First-principles data

Calculations on Li2MgHgF6 in R3, no. 146 with rev-vdW-DF2 yield a hole effective mass m_h* harmonically averaged over directions of 3.681 m0. With HLE16, we obtain for AlAsO4 in C222_1, no. 20 a hole effective mass m_h* harmonically averaged over directions of 3.259 m0. With DFT (r2SCAN), we obtain for Ag4C2S5O in P1, no. 1 (remark: doubtful) a hole effective mass m_h* harmonically averaged over directions of 1.139 m0. With DFT (r2SCAN), we obtain for Sr2SnTe3 in Immm a hole effective mass m_h* harmonically averaged over directions of 0.388 m0. Calculations on stannite-type Cu2CdSiTe4 with PBEsol+D3(BJ) yield a hole effective mass m_h* harmonically averaged over directions of 0.168 m0. With SOGGA, we obtain for Ga2Se2Te in I4_1md, no. 109 ((001) plane strained biaxially by -1.5%) a hole effective mass m_h* harmonically averaged over directions of 0.335 m0, an energy relative to the unstrained structure of 2.794 meV per atom and an average in-plane stress (tensile positive) of -1.002 GPa. Calculations on SrSn2Te3 in P-3m1, no. 164 with rev-vdW-DF2 yield a hole effective mass m_h* harmonically averaged over directions of 0.133 m0, a Hill-averaged shear modulus G_H of 24.81 GPa, an E_VRH of 61.58 GPa, a stiffness matrix element C11 of 70.15 GPa and a stiffness matrix element C12 of 17.62 GPa. Calculations on Cd4PbS5 in R3m with DFT (r2SCAN) (remark: doubtful) yield a hole effective mass m_h* harmonically averaged over directions of 1.216 m0. Calculations on KTlO in C2/m, no. 12 (-1.2% axial strain in the [010] direction) with mBJ yield a hole effective mass m_h* harmonically averaged over directions of 1.540 m0. Calculations on RaTe3 in P-42_1m, no. 113 with DFT (PBEsol) (remark: doubtful) yield a hole effective mass m_h* harmonically averaged over directions of 0.554 m0. Calculations on Bi3SbSe3Te3 in R3m, no. 160 with r2SCAN+rVV10 yield a hole effective mass m_h* harmonically averaged over directions of 0.310 m0. Calculations on ordered In2S2.5Te0.5 in C2/m, no. 12 with hybrid DFT (HSE06) (remark: doubtful: the gap is so narrow that the bands may be inverted) yield a hole effective mass m_h* harmonically averaged over directions of 0.189 m0.